{"compound": "BeGeN₂", "space_group": "Pmc2₁", "method": "r2SCAN meta-GGA", "unit cell volume [Å³]": 73.44, "number of atoms in the cell": 8}
{"compound": "ThHgF₆", "space_group": "Fm3̄m", "method": "r2SCAN meta-GGA", "unit cell volume (32 atoms) [Å³]": 743.4, "volume per atom [Å³]": 23.23}
{"compound": "C2H8CdI2N4O2", "space_group": "P21/c", "method": "r2SCAN+D3(BJ)", "unit cell volume (76 atoms) [Å³]": 1029}
{"compound": "AgBa₂RbBr₆", "space_group": "R3", "method": "DFT (PBEsol)", "unit cell volume (hexagonal axes) [Å³]": 1142, "number of atoms in the cell": 30}
{"compound": "B6NP4As", "space_group": "P3m1", "method": "MACE-MPA-0 (machine-learned potential)", "unit cell volume [Å³]": 134.8, "number of atoms in the cell": 12}
{"compound": "Al₂Sc", "space_group": "P6₃/mmc", "method": "r2SCAN meta-GGA", "unit cell volume [Å³]": 215.6, "number of formula units Z": 4, "volume per atom [Å³]": 17.97}
{"compound": "Ge5Sn", "space_group": "I-4m2", "method": "r2SCAN meta-GGA", "unit cell volume [Å³]": 297.4, "number of formula units Z": 2}
{"compound": "TiMg₆O₈", "space_group": "Fm3̄m", "method": "SevenNet-l3i5 (machine-learned potential)", "unit cell volume [Å³]": 616.8, "number of atoms in the cell": 60}
{"compound": "Pb2MoO5", "space_group": "C2/m", "method": "HSE06 hybrid DFT", "unit cell volume (32 atoms) [Å³]": 578.9}
{"compound": "NbS3-HP", "space_group": "P21/m", "method": "r2SCAN+rVV10", "unit cell volume (Z = 6) [Å³]": 444.7}
{"compound": "zinc-blende silver(I) bromide", "method": "PET-MAD-S 1.6 (machine-learned potential)", "unit cell volume (Z = 4) [Å³]": 244.0}
{"compound": "orthorhombic barium bromide", "method": "PBEsol+D3", "unit cell volume (12 atoms) [Å³]": 389.8, "volume per atom [Å³]": 32.48}
{"compound": "Al₆Pb₄O₁₂Te", "space_group": "I4̄3m", "method": "DFT (PBEsol)", "unit cell volume (46 atoms) [Å³]": 836.6}
{"compound": "MnTiSr₂O₆", "space_group": "P4/mmm", "method": "DFT (PBEsol)", "remark": "not the ground state", "unit cell volume (10 atoms) [Å³]": 114.8, "volume per atom [Å³]": 11.48}
{"compound": "Fe₆SrSb", "space_group": "P6̄m2", "method": "r2SCAN meta-GGA", "unit cell volume [Å³]": 390.7, "number of formula units Z": 3}
{"compound": "Sn₂HgFe", "space_group": "P6̄m2", "method": "r2SCAN meta-GGA", "unit cell volume (Z = 3) [Å³]": 268.7}
{"compound": "Ga₂Pt", "space_group": "I4/mcm", "method": "r2SCAN meta-GGA", "unit cell volume [Å³]": 197.3, "number of atoms in the cell": 12, "volume per atom [Å³]": 16.44}
{"compound": "fluorite-type barium chloride", "method": "PET-MAD-S 1.6+D3(BJ) (machine-learned potential)", "unit cell volume (12 atoms) [Å³]": 388.9, "volume per atom [Å³]": 32.41}
{"compound": "Hf₂SSe₂Te", "space_group": "Pm", "method": "r2SCAN+D3(BJ)", "unit cell volume (6 atoms) [Å³]": 157.7}
{"compound": "Bi₂Ca₅O₂", "space_group": "P4/mmm", "method": "HISS+SOC", "unit cell volume [Å³]": 216.3, "number of atoms in the cell": 9}
{"compound": "ordered Cd₀.₅Hg₀.₅Se", "space_group": "P4̄m2", "method": "revPBE", "unit cell volume (4 atoms) [Å³]": 125.9}
{"compound": "Au₅Mn₂Si", "space_group": "Pbam", "method": "PET-OMat-S (machine-learned potential)", "unit cell volume (Z = 2) [Å³]": 269.2}
{"compound": "Co₃Ge₂S₂", "space_group": "R3̄m", "method": "DFT (PBEsol)", "unit cell volume (hexagonal axes, Z = 3) [Å³]": 277.9}
{"compound": "Ba2Sr3Sn4", "space_group": "P21/c", "method": "r2SCAN meta-GGA", "unit cell volume (18 atoms) [Å³]": 694.1}